Simulation summary

- La9Sn3N2 (space group P-3m1): r2SCAN meta-GGA electric field gradient asymmetry η at the nitrogen nucleus 0.00